DFT results

ZnMgCa (P21/c, no. 14)
functional: r2SCAN
Ca 3d contribution to N(EF) in states per eV per Ca atom: 0.68
Zn 3d contribution to N(EF) in states per eV per Zn atom: 0.006

Nb2TiB (Cmcm, no. 63)
functional: r2SCAN
bulk modulus B: 183 GPa